With r2SCAN+rVV10, we obtain for Cu(IO3)2 [P21/m] an in-plane effective mass of holes of 4.8 m0, a hole density-of-states effective mass of 5.2 m0, a hole effective density of states (Nv) at 300 K of 3e+20 per cm³, a VB1–VB2 splitting in the spin channel of the VBM of 0.09 eV and an energy separation between the spin-up and spin-down valence-band maxima of 0.41 eV.